Simulation summary

[r²SCAN] Si3Sb4 [Fd-3m]: unit cell volume (Z = 8) = 1466 Å³
[SevenNet-0+D3(BJ) (machine-learned potential)] CdBiO2F [P21/m]: cell volume = 172.3 Å³, number of formula units Z = 2, volume per atom = 17.23 Å³
[r2SCAN+rVV10] ScMg3TiSb4 [C2]: cell volume V = 3776 Å³, number of formula units Z = 16, volume per atom = 26.22 Å³
[r2SCAN+rVV10] NaAuS [Fddd]: cell volume = 1068 Å³, number of atoms in the cell = 48
[GGA-PBEsol] Cr2NF [R-3m] (remark: doubtful): unit cell volume (hexagonal axes, Z = 3) = 122.3 Å³
[r²SCAN] Pt5Li [P4/mmm]: volume of the unit cell = 88.39 Å³, number of atoms in the cell = 6
[r²SCAN] ScBO3 [C2/c]: cell volume = 568.8 Å³, number of atoms in the cell = 60, volume per atom = 9.480 Å³
[r2SCAN+U] Ca2MnWO6 [P2_1/c]: unit-cell volume (20 atoms) = 240.8 Å³
[GGA-PBE] TaNbW2O8 [Cmm2]: unit cell volume = 279.4 Å³, number of atoms in the cell = 24
[LDA+U] NpS [Fm-3m]: conventional cell volume (Z = 4) = 167.0 Å³, volume per atom = 20.87 Å³
[GGA-PBEsol] CdZn3O4 [Cm]: unit cell volume = 205.9 Å³, number of atoms in the cell = 16
[HSE] ZrCu2Sn [Fm-3m]: unit-cell volume (Z = 4) = 264.7 Å³, volume per atom = 16.54 Å³
[MACE-MPA-0 (machine-learned potential)] B20 RuSi: volume of the unit cell = 105.3 Å³, number of atoms in the cell = 8
[GGA-PBEsol] Hg2Zn5S7 [I-4m2]: unit cell volume (Z = 2) = 583.0 Å³, volume per atom = 20.82 Å³
[PBE+U] EuPd2Sn2 [P4/nmm]: unit cell volume = 236.1 Å³, number of atoms in the cell = 10
[SevenNet-l3i5+D3(BJ) (machine-learned potential)] AsPO2F6 [P-1]: cell volume = 270.5 Å³, number of atoms in the cell = 20
[rev-vdW-DF2] TiTe2 [C2/m]: unit-cell volume = 159.0 Å³, number of formula units Z = 2
[r²SCAN] Dy2Pt3Si5 [Ibam]: unit-cell volume (40 atoms) = 675.6 Å³
[MACE-MPA-0 (machine-learned potential)] Ti2NbAl5 [Pmm2]: unit cell volume (Z = 1) = 128.5 Å³, volume per atom = 16.07 Å³
[LDA] In7Pb2 [P-31m]: conventional cell volume (9 atoms) = 231.9 Å³
[LDA] CdZnSe2 [P4/mmm]: unit cell volume = 78.94 Å³, number of atoms in the cell = 4
[GGA-PBE] Fe2Co3Pt3 [P-4m2]: unit cell volume = 104.9 Å³, number of formula units Z = 1
[r2SCAN+rVV10] PF3 [Pna21]: cell volume V (16 atoms) = 260.6 Å³, volume per atom = 16.29 Å³
[BLYP] Ta2CuAl [I4/mmm]: unit-cell volume = 132.0 Å³, number of formula units Z = 2, volume per atom = 16.50 Å³
[r²SCAN] Cs2AgF5 [P4/mmm]: conventional cell volume (8 atoms) = 181.6 Å³
[r²SCAN] Ca5GeP2 [Cmcm]: unit cell volume (32 atoms) = 829.1 Å³, volume per atom = 25.91 Å³
[r2SCAN+rVV10] CsAuNpSe3 [Cmcm]: unit-cell volume (24 atoms) = 707.3 Å³
[r²SCAN] Fr2TlZrOF5 [I4mm]: volume of the conventional unit cell (20 atoms) = 437.2 Å³
[GFN1-xTB (tight binding)] In2GaN3 [Cmc21]: unit-cell volume (24 atoms) = 375.9 Å³
[r²SCAN] LiPd4H4 [I4/m]: unit cell volume = 169.6 Å³, number of atoms in the cell = 18
[optB88-vdW] CuZrSe2 [P-3m1]: unit cell volume (Z = 1) = 78.11 Å³, volume per atom = 19.53 Å³
[optB86b-vdW] Bi3SbTe6 [R-3m]: volume of the unit cell (hexagonal axes) = 2045 Å³, number of atoms in the cell = 60, volume per atom = 34.09 Å³